DFT-r2SCAN run on tetragonal YHfPt in P4/nmm, no. 129 finished: perceptual lightness L* = 74, a* value = 4, colour coordinate b* = 7, C* (CIELAB color) = 8
DFT-r2SCAN run on trigonal LiHgGaF6 in P-31c, no. 163 finished: shortest Ga–F bond length = 1.89 Å, shortest Li–F bond length = 2.00 Å, shortest Hg–F bond length = 2.32 Å
DD-RSH-CAM run on ferroelectric LN in R3c, no. 161, Ta on the Li site finished: ZPL position for hole capture by a center of charge +3 = 4.66 eV, relaxation energy for hole capture in charge state +3 = 0.82 eV, mean phonon energy Eph for capture of a hole by the +3 charge state = 99 meV, lower limit of the Huang-Rhys parameter for hole capture at q = +3 = 8.3, crossing-point barrier for nonradiative multiphonon hole capture by the center in charge state +3 = 4.48 eV, photoluminescence peak energy for radiative recombination of a valence-band hole with the defect in charge state +3 = 3.84 eV
r²SCAN+U run on triclinic CuMn2Ti3(PO4)6 in P1, no. 1 finished: theoretical direct gap Eg^dir = 1.02 eV
DFT-r2SCAN run on cubic potassium silicide (KSi) in P-43n, no. 218, temperature: 300 K finished: size of cubic forces relative to harmonic forces in per cent for classical thermal motion = 23, four-phonon share of heat-carrying phonon scattering in per cent = 6, coherence contribution to lattice thermal conductivity in percent = 38
r²SCAN with HSE06 band edges run on monoclinic zinc oxysulfate (Zn3O(SO4)2) in P21/m, no. 11, Li on the Zn site, Wyckoff 2e, x = 0.37, y = 0.25, z = 0.26 (remark: further charges may be stable) finished: number of unpaired electrons (q = 0) = 1, number of unpaired electrons (q = -1) = 0.00
DFT-r2SCAN run on orthorhombic NbPdPt in Imm2, no. 44 finished: DOS at the Fermi level = 0.58 per eV per atom
r²SCAN+rVV10 run on CsMgAuS2 in Cmme finished: energy above the convex hull = 0.0 meV/atom, E_coh = 3.73 eV per atom, mass density = 5.24 g/cm^3, formation energy per atom including spin-orbit coupling = -1.212 eV per atom
DFT-HSE06 run on orthorhombic Cd3ZnTe4 in Amm2, no. 38, uniaxially strained by +3% along [100], zero transverse strain finished: lowest zone-center optical phonon frequency (negative if imaginary) = 33.69 cm⁻¹
DFT-r2SCAN run on CrPt2Ag in P4/mmm finished: net magnetization = 0.00 μ_B/atom
r²SCAN+rVV10 run on monoclinic RbKHfTe3 in P21/m, no. 11 finished: rubidium electric field gradient (Vzz) = 2.87 ×10²¹ V/m², EFG asymmetry (Rb) = 0.77, absolute value of the nuclear quadrupole coupling constant of rubidium = 9.27 MHz, highest zero-field quadrupole resonance frequency of the Rb nuclei = 5.07 MHz, potassium electric field gradient (Vzz) = -1.49 ×10²¹ V/m², EFG asymmetry (K) = 0.30
DFT-r2SCAN run on orthorhombic MgGaF5 in C2221, no. 20 finished: elastic stiffness constant C44 = 58.5 GPa, elastic stiffness constant C55 = 71.6 GPa, elastic stiffness constant C66 = 39.6 GPa
DFT-r2SCAN run on hexagonal perovskite Ba3MgIr2O9 finished: shortest Ir–O bond length = 1.94 Å, shortest Mg–O bond length = 2.09 Å, shortest Ba–O bond length = 2.87 Å
DFT-PBEsol run on tetragonal InSnAs in I4mm, no. 107 finished: mass density = 7.219 g/cm^3, average distance from each atom to its closest neighbor = 2.993 Å, cell length a = 3.551 Å, cell parameter along the c axis = 11.25 Å, ⟨dNN⟩ (As site, 12-fold coordination) = 3.193 Å
DFT-r2SCAN run on orthorhombic CrFe2Zn in Cmm2, no. 35 finished: Drude plasma frequency = 4.14 eV, r.m.s. Fermi speed = 3.78 ×10⁵ m/s, interconnect figure of merit ρλ = 12.1 ×10⁻¹⁶ Ω m², smallest intraband plasma frequency = 2.61 eV, maximum plasma energy ħω_p = 4.81 eV, product of resistivity and electron mean free path along the most favourable axis = 8.88 ×10⁻¹⁶ Ω m²
DFT-r2SCAN run on Y2Au3Al in Fmmm finished: perceptual lightness L* = 79, a* value = -2, colour coordinate b* = 16, C* (CIELAB color) = 16
r²SCAN+rVV10 shifted to the HSE06 gap run on monoclinic C16H16BrF3O2 in P21, no. 4 finished: index of refraction at 40° to the a-axis for a wavelength of 589 nm = 1.61, refractive index along the b axis at 589 nm = 1.71, refractive index n for 589 nm light polarised at 50° to the c axis = 1.94
SevenNet-0+D3(BJ) (machine-learned potential) run on monoclinic digallium pentatelluride (Ga2Te5) in C2/m, no. 12 finished: mean atomic volume = 31.1 Å^3/atom
r²SCAN+rVV10 shifted to the HSE06 gap run on rhombohedral Rb2U3SnS8 in R3m, no. 160 finished: ordinary-ray index of refraction at a wavelength of 589 nm = 3.28, RI at 589 nm (along c) = 2.09
DFT-r2SCAN run on tetragonal Ta2CrPt9 in P4/mmm, no. 123 finished: theoretical electronic band gap = 0.00 eV
r²SCAN+rVV10 run on single-layer InSe on a TiSe2 electrode finished: unrelaxed W_sep = 0.233 J m⁻², interface distance d = 3.40 Å, WF of the contact = 5.51 eV, sheet-induced vacuum level shift = -0.124 eV
r²SCAN+rVV10 run on C12H28N2O4Pd in P-1 finished: energy above the convex hull = 95 meV/atom, E_coh = 4.24 eV per atom, mass density = 1.54 g/cm^3
DFT-HSE06 run on La5BiSb4 in Immm finished: theoretical electronic band gap Eg with SOC included = 0.00 eV
DFT-HSE06 run on HZO (HfZrO4) in P-1, no. 2, Zr self-interstitial (remark: further charges may be stable) finished: ZPL position for hole capture by a center of charge +3 = 2.85 eV, relaxation energy for hole capture in charge state +3 = 0.89 eV, photoluminescence peak energy for radiative recombination of a valence-band hole with the defect in charge state +3 = 1.96 eV, emission linewidth at 300 K for hole capture by the +3 charge state = 0.62 eV